{"compound": "NiAs-type MgSe", "space_group": "P63/mmc", "method": "vdW-DF-C09", "conventional cell volume [Å³]": 82.90, "number of atoms in the cell": 4, "volume per atom [Å³]": 20.72}
{"compound": "Cd1 Cu2 Te4 Zr1", "space_group": "Aem2, #39", "method": "r2SCAN", "unit cell volume (Z = 4) [Å³]": 971.0, "volume per atom [Å³]": 30.34}
{"compound": "Cu4 K1 S3", "space_group": "P4/mmm, #123", "method": "PBE", "cell volume [Å³]": 141.7, "number of atoms in the cell": 8}
{"compound": "In2 O6 Sr1 Ti1", "space_group": "R32, #155", "method": "PET-OMat-S (machine-learned potential)", "conventional cell volume (hexagonal axes) [Å³]": 416.4, "number of formula units Z": 3}
{"compound": "Mn1 Nb1 O6 Pb2", "space_group": "Cm, #8", "method": "r2SCAN+U+rVV10", "cell volume V [Å³]": 257.8, "number of atoms in the cell": 20, "volume per atom [Å³]": 12.89}
{"compound": "Be5 Cd1 O6", "space_group": "Cm, #8", "method": "PBE", "conventional cell volume (24 atoms) [Å³]": 202.0}
{"compound": "Al1 La1 Mg1 O4", "space_group": "I4mm, #107", "method": "SCAN", "cell volume V (Z = 2) [Å³]": 167.0}
{"compound": "Al1 La4 S2 Sb1", "space_group": "P2/m, #10", "method": "r2SCAN", "conventional cell volume [Å³]": 238.7, "number of formula units Z": 1}
{"compound": "KLaTiO4", "space_group": "P4/nmm", "method": "CHGNet 0.3.0 (machine-learned potential)", "unit-cell volume (Z = 2) [Å³]": 204.0, "volume per atom [Å³]": 14.57}
{"compound": "C6 Mo3 Nb1 Ta1 Zr1", "space_group": "Pm, #6", "method": "MACE-MPA-0 (machine-learned potential)", "volume of the unit cell (12 atoms) [Å³]": 133.9}
{"compound": "Cd2 Mg1 O4 Sn1", "space_group": "Imm2, #44", "method": "LDA", "remark": "doubtful: it relaxed to a cell whose proportions differ from the given one's by over 8%", "unit-cell volume [Å³]": 232.2, "number of formula units Z": 2}
{"compound": "Ga3 N3 Y2 Zr4", "space_group": "C2/c, #15", "method": "r2SCAN", "volume of the conventional unit cell [Å³]": 815.5, "number of atoms in the cell": 48}
{"compound": "Al1 Fe1 Sn1", "space_group": "I4mm, #107", "method": "r2SCAN", "volume of the unit cell [Å³]": 92.63, "number of atoms in the cell": 6}
{"compound": "La8O4SeS7", "space_group": "Pm", "method": "PBEsol", "volume of the conventional unit cell (20 atoms) [Å³]": 445.3}
{"compound": "SrAgSi", "space_group": "I-4m2", "method": "r2SCAN", "cell volume V [Å³]": 301.6, "number of formula units Z": 4}
{"compound": "B2 Ir2 La1", "space_group": "Fddd, #70", "method": "SCAN", "volume of the conventional unit cell [Å³]": 604.4, "number of atoms in the cell": 40, "volume per atom [Å³]": 15.11}
{"compound": "Cs2AuPBr6", "space_group": "P4/mmm", "method": "PET-OMAD-S (machine-learned potential)", "cell volume [Å³]": 305.3, "number of formula units Z": 1, "volume per atom [Å³]": 30.53}
{"compound": "half-Heusler LiZnP", "method": "MACE-MPA-0 (machine-learned potential)", "unit cell volume [Å³]": 190.6, "number of formula units Z": 4}
{"compound": "ordered TiSi0.75Ge0.25S", "space_group": "I-42m, #121", "method": "LDA", "cell volume [Å³]": 343.9, "number of atoms in the cell": 24, "volume per atom [Å³]": 14.33}
{"compound": "Ag1 Br1 Cl2", "space_group": "R-3m, #166", "method": "r2SCAN+rVV10", "cell volume (hexagonal axes) [Å³]": 318.6, "number of formula units Z": 3, "volume per atom [Å³]": 26.55}
{"compound": "Nb1 O4 Y1", "space_group": "P-4m2, #115", "method": "PBEsol", "unit cell volume [Å³]": 67.56, "number of atoms in the cell": 6}
{"compound": "As2 Bi1 Pd7", "space_group": "I4/mmm, #139", "method": "r2SCAN", "volume of the conventional unit cell (20 atoms) [Å³]": 340.2}
{"compound": "Ba1 O3 Sn2", "space_group": "Imma, #74", "method": "r2SCAN", "unit cell volume (Z = 4) [Å³]": 515.9, "volume per atom [Å³]": 21.50}
{"compound": "Au1 Rb3 S1 Se1", "space_group": "R3c, #161", "method": "PET-OMAD-S (machine-learned potential)", "cell volume (hexagonal axes) [Å³]": 1310, "number of formula units Z": 6}
{"compound": "Ag1 Cs2 S4 V1", "space_group": "Fddd, #70", "method": "revTPSS", "volume of the conventional unit cell (64 atoms) [Å³]": 2031}
{"compound": "Ge1 Pd4 Si1", "space_group": "Pmmn, #59", "method": "r2SCAN", "conventional cell volume [Å³]": 174.8, "number of formula units Z": 2, "volume per atom [Å³]": 14.57}
{"compound": "Ge1 Se1 Sn1 Te1", "space_group": "R3m, #160", "method": "r2SCAN+rVV10", "cell volume V (hexagonal axes) [Å³]": 654.5, "number of formula units Z": 6, "volume per atom [Å³]": 27.27}
{"compound": "In3 Sb1 Se2", "space_group": "I4/mmm, #139", "method": "r2SCAN+rVV10", "unit-cell volume [Å³]": 308.2, "number of formula units Z": 2}
{"compound": "Al11 Na1 O17", "space_group": "P6_3/mmc, #194", "method": "BEEF-vdW", "unit-cell volume [Å³]": 632.2, "number of atoms in the cell": 58, "volume per atom [Å³]": 10.90}
{"compound": "Ag2ZnSiSeTe3", "space_group": "Cm", "method": "PET-MAD-S 1.6+D3(BJ) (machine-learned potential)", "conventional cell volume [Å³]": 445.4, "number of formula units Z": 2, "volume per atom [Å³]": 27.84}
{"compound": "In9 Rh2", "space_group": "P2_1/c, #14", "method": "PET-OMAD-S (machine-learned potential)", "cell volume [Å³]": 471.8, "number of atoms in the cell": 22, "volume per atom [Å³]": 21.45}
{"compound": "Bi1 In2 P1", "space_group": "I-42d, #122", "method": "r2SCAN+rVV10", "unit-cell volume (Z = 4) [Å³]": 495.7, "volume per atom [Å³]": 30.98}